Simulation summary

Task: estimate the HSE06 result for cubic Mn3ZnC (space group Pm-3m, no. 221).
Answer: net magnetic moment 11.02 μB per formula unit

Task: estimate the r2SCAN result for tetragonal Gd2InSn (space group I4/mmm, no. 139).
Answer: magnetic moment per formula unit 0.00 μB

Task: estimate the r2SCAN result for trigonal CdZn4O5 (space group P3m1, no. 156).
Answer: total magnetic moment 0.05 μB/formula unit

Q: What does r2SCAN give for tetragonal MnNi9Cu2 (space group P4/mmm, no. 123)?
A: The magnetic moment per formula unit is 8.93 μB.